monoclinic SSe<sub>7</sub>Sn<sub>3</sub>V in Pm by rVV10 => unit cell volume (Z = 1) 308.7 Å³, volume per atom 25.73 Å³
tetragonal Al<sub>2</sub>CoFe<sub>5</sub>V<sub>4</sub> in I4/mmm by DFT (PBEsol) => unit cell volume 273.1 Å³, number of formula units Z 2
V2Al5Ge in P-4m2 by DFT (r2SCAN) => unit cell volume 115.2 Å³, number of formula units Z 1
tetragonal AgF<sub>4</sub>H<sub>2</sub>K in I422 by DFT (LDA) => unit cell volume (Z = 2) 177.0 Å³
MgNb2Ni9 in P4/mmm by DFT (r2SCAN) => unit cell volume (12 atoms) 143.0 Å³, volume per atom 11.92 Å³
TaB in Fm-3m by optB88-vdW => unit cell volume (8 atoms) 96.91 Å³
FePt5 in Cmmm by EAM (force field) => unit cell volume (Z = 2) 171.3 Å³
6H-Ba<sub>4</sub>O<sub>9</sub>Sb<sub>2</sub> by DFT (r2SCAN) => unit cell volume (Z = 2) 529.5 Å³